## BiSb3Te6 in R-3m
r2SCAN+rVV10 results
area-normalized exfoliation energy: 20.0 meV/Å^2
single-layer E_vac − E_VBM (E_vac − EF for a metal): 5.227 eV
areal magnetization of an isolated monolayer: 0 μB per nm²
calculated ΔE (lowest direct gap − fundamental gap, free-standing 1L): 0.06 eV
calculated bulk-to-monolayer band-gap widening: 0.61 eV

## PrCoGe in P4/nmm, tetragonal
r²SCAN results
K0: 72 GPa

## Ga2GeS in I-42d, tetragonal
GGA-PBEsol results
min. optical phonon freq. at Γ (imag. as negative): 70.94 cm^-1

## SrCaMgSbAs in Cmc21, orthorhombic
r2SCAN + spin-orbit coupling results
spin-orbit split-off energy: 0.45 eV
spin splitting of the valence band: 25 meV
valence-band spin-splitting coefficient α: 0.48 eV Å
conduction band spin-splitting energy: 0.00 meV

## LuBi3O6 in R-3, rhombohedral, Bi antisite on the Lu site, under growth conditions most conducive to the defect, on the 3a site at (0, 0, 0)
r2SCAN with HSE06 band edges results
remark: further charges may be stable
formation energy in the +2 charge state with the Fermi level at the valence band maximum: -2.24 eV

## glassy niobium titanium oxide (Nb0.61Ti0.39O2.305)
r2SCAN+rVV10 results
remark: a learned potential made the glass
volumetric mass density: 4.299 g/cc
Young's modulus: 84.274 GPa
average cation coordination number: 5.565
average distance between bonded atoms: 1.941 Å
formation energy E_f: -2.997 eV/atom

## BaSr2O3 in P-3m1, trigonal
r²SCAN results
mean static relative permittivity εs: 24.6
mean polar phonon frequency: 54 meV
mean phonon frequency: 25 meV

## CdSnAs2 (110) (I-42d) on an AlF3 (11-20) (R-3c) substrate
r2SCAN+rVV10 with HSE06 band edges results
hole barrier from CdSnAs2 into AlF3: 7.11 eV
electron barrier from AlF3 into CdSnAs2: -3.45 eV

## Zn2Sn2AsP3 (110) surface in C2, monoclinic
r²SCAN results
remark: may be polar
surface energy σ: 0.9 J/m^2

## MgIr3 in Imm2, -1.5% biaxial strain in the (001) plane
HSEsol results
average volume per atom: 14 Å3/atom

## TaCoGa in P-6m2
r²SCAN results
CIELAB lightness: 78
a* coordinate in CIELAB color space: 1
yellowness (b*): -2
C* value in CIELAB color space: 2

## AlGa4N4P in Cm, monoclinic
GGA-PBEsol results
highest zone-center phonon frequency of the computed cell: 683.3 cm^-1
Al5N4P–Ga5N4P mixing energy (Imm2 endmembers as reference): -20.72 meV/atom

## HoNiGe3 (131) surface in Cmmm, orthorhombic
RPBE results
ΔE_N (RPBE): 0.18 eV

## Ca4Bi6O13 in Amm2, orthorhombic
r²SCAN results
electron effective mass for density of states calculations: 1.7 mₑ
CB effective density of states at 300 K: 5.7e+19 cm⁻³
ΔE to next CB: 0.47 eV
mh*: 1.4 mₑ
valence-band density-of-states effective mass: 1.5 mₑ
300 K effective density of valence-band states NV: 4.6e+19 cm⁻³

## MgMn4O8 in Pm, monoclinic
r2SCAN+U results
net spin moment: 0.0 Bohr magnetons per atom

## Cr3Te2Se2 in C2/m
PET-OMat-S (machine-learned potential) results
formation energy per atom: -0.3 eV/atom

## CsCuCl6 in P-1
r2SCAN+rVV10 results
average electron effective mass: 5.50 mₑ

## CrPt4Zn in P4/mmm, tetragonal
DFT-LDA results
remark: not the ground state
net spin moment: 0.0 Bohr magnetons per atom

## BaSr2AlO4F in I4/mcm, tetragonal, Ni substitutional on Al, in the growth environment that most promotes this defect
r2SCAN with HSE06 band edges results
E_form (EF at midgap): -0.29 eV

## KTlS3 in Cmc21, orthorhombic, +2.25% [001]/[010] shear strain
r2SCAN+D4+SOC results
energy difference ΔE with respect to the unstrained lattice: 0.379 meV/atom
stress in shear: 0.205 GPa

## InVO4-III, at 600 kelvin
r²SCAN results
cubic anharmonic force as a percentage of the harmonic force at classical thermal displacements: 20
100 × τ_4ph⁻¹/τ_total⁻¹ for heat-carrying modes: 13
percentage of κ_lat carried by phonon coherences: 6

## Cd4TeSe2S in I-42m, tetragonal
r2SCAN+rVV10 results
elastic stiffness C11: 63.8 GPa
elastic stiffness C12: 47.3 GPa
elastic stiffness C13: 47.6 GPa
elastic stiffness C33: 63.3 GPa
elastic stiffness C44: 22.1 GPa
elastic stiffness C66: 21.2 GPa

## BaTa2O6 in P-31m, trigonal, p-type conduction
r2SCAN + spin-orbit coupling results
S (900 K, doping 1e+18 cm⁻³): 747 uV/K
S (900 K, doping 1e+19 cm⁻³): 549 uV/K
S (900 K, doping 1e+20 cm⁻³): 356 uV/K
S (900 K, doping 1e+21 cm⁻³): 191 uV/K

## Mg14CoVO16 in Pmmm, orthorhombic
r2SCAN+U results
net spin moment: 0.0 Bohr magnetons per atom